According to r²SCAN+rVV10, FeAu3As (I4/mmm) has a volume per atom of 17.1 Å³/atom.
At the r2SCAN meta-GGA level, CaMg34B70 (P6/m) shows a net magnetic moment μ of 0.00 μB per atom.
At the HSE06 with spin–orbit coupling level, conduction electrons in Ag2Ga2GeO6 (C2/m) shows a thermopower at 300 K for a doping level of 1e+18 cm⁻³ of -378 uV/K, a thermopower at 300 K for a doping level of 1e+19 cm⁻³ of -190 uV/K and a thermopower at 300 K for a doping level of 1e+20 cm⁻³ of -57 uV/K.
According to r²SCAN+rVV10, Pr(0001) deposited on MoSi2(001) has a W_sep of 3.45 J/m², a shortest interatomic distance across the interface of 2.90 Å and a contact potential difference (CPD) of -1.22 eV.
According to r2SCAN meta-GGA, La4Ge3 (I-43d) has a mean energy for a set of vacant lattice sites of 2.48 eV.
At the r2SCAN meta-GGA level, Bi4Ir2O11 (P-1) shows a calculated energy gap of 0.05 eV.
At the r²SCAN+U level, C16H12K2N4O22U (P-1) shows a formation energy relative to the convex hull of 137 meV per atom and a volumetric mass density of 2.36 g/cm³.
According to r²SCAN+rVV10, a-Sb12Ge11As6Te71 (remark: a learned potential made the glass; its conductivities tend to be high) has a Cahill minimum lattice thermal conductivity at 300 K of 0.24 W m-1 K-1, a high-T Cahill-Watson-Pohl minimum thermal conductivity of 0.24 W m-1 K-1, a longitudinal acoustic (LA) sound velocity v_LA of 2.25 km/s and a shear wave velocity of 1.20 km/s.